Calculated properties

Task: estimate the GGA-PBEsol result for pyrite-type CuSe2.
Answer: unit cell volume (Z = 4) 220.9 Å³ and volume per atom 18.41 Å³

Task: estimate the r2SCAN meta-GGA result for NbCoCu4 (space group #216).
Answer: unit cell volume (Z = 4) 294.9 Å³

Q: What does SevenNet-0 (machine-learned potential) give for Sr2GaNbO6 (space group Fm-3m)?
A: The unit cell volume (40 atoms) is 512.5 Å³ and the volume per atom is 12.81 Å³.

Q: What does r²SCAN+rVV10 give for LiRhF4 (space group #14)?
A: The unit cell volume is 128.4 Å³ and the number of formula units Z is 2.

Q: What does r²SCAN+rVV10 give for KPtSe2 (space group #139)?
A: The unit cell volume (16 atoms) is 444.8 Å³.

Q: What does MACE-MPA-0+D3(BJ) (machine-learned potential) give for Y2SiGeO7 (space group Cm)?
A: The unit cell volume (22 atoms) is 302.1 Å³.

Q: What does r2SCAN meta-GGA give for PaRuSn (space group #62)?
A: The unit cell volume (12 atoms) is 265.2 Å³.

Q: What does GGA-PBEsol give for FeZn2Al3Ga3 (space group #189)?
A: The unit cell volume is 135.6 Å³ and the number of formula units Z is 1.

Task: estimate the GGA-PBEsol result for B3P2N (space group P3m1).
Answer: unit cell volume (12 atoms) 115.9 Å³

Q: What does r²SCAN0 give for CdSnTeO6 (space group P312)?
A: The unit cell volume (9 atoms) is 114.0 Å³.

Task: estimate the GFN1-xTB (tight binding) result for W (space group Im-3m).
Answer: unit cell volume 34.18 Å³ and number of atoms in the cell 2

Q: What does r2SCAN meta-GGA give for TiAu6 (space group #12)?
A: The unit cell volume (42 atoms) is 724.9 Å³ and the volume per atom is 17.26 Å³.

Q: What does MACE-MPA-0 (machine-learned potential) give for InB4P4Sb (space group #44)?
A: The unit cell volume (Z = 2) is 306.4 Å³.

Q: What does r2SCAN meta-GGA give for NiAs-type PtSn?
A: The unit cell volume (Z = 2) is 81.16 Å³ and the volume per atom is 20.29 Å³.

Q: What does HSE06 hybrid DFT give for K2CaPdF6 (space group #148)?
A: The unit cell volume (hexagonal axes) is 489.6 Å³ and the number of atoms in the cell is 30.

Task: estimate the r2SCAN meta-GGA result for RbKNaCuF6 (space group #216).
Answer: unit cell volume 564.9 Å³ and number of formula units Z 4

Task: estimate the PET-MAD-S 1.6 (machine-learned potential) result for Mg3HgS3Te (space group #25).
Answer: unit cell volume 206.2 Å³, number of formula units Z 1 and volume per atom 25.78 Å³

Task: estimate the r2SCAN meta-GGA result for RbAu5 (space group #191).
Answer: unit cell volume 132.3 Å³, number of formula units Z 1 and volume per atom 22.05 Å³

Q: What does HSE06 hybrid DFT give for Sr2PtH6 (space group #64)?
A: The unit cell volume is 438.6 Å³ and the number of formula units Z is 4.

Q: What does r²SCAN+rVV10 give for KTlTe2 (space group #166)?
A: The unit cell volume (hexagonal axes, Z = 3) is 420.5 Å³.

Q: What does GGA-PBEsol give for TiZrW2C4 (space group #10)?
A: The unit cell volume (8 atoms) is 85.36 Å³ and the volume per atom is 10.67 Å³.

Q: What does r2SCAN meta-GGA give for KTiTaO5 (space group P21/m)?
A: The unit cell volume (Z = 2) is 239.7 Å³.

Q: What does SCAN give for SrPbO2 (space group #123)?
A: The unit cell volume (Z = 1) is 69.45 Å³ and the volume per atom is 17.36 Å³.

Task: estimate the GGA-PBEsol result for Cs3RbCl4 (space group #229).
Answer: unit cell volume (16 atoms) 525.0 Å³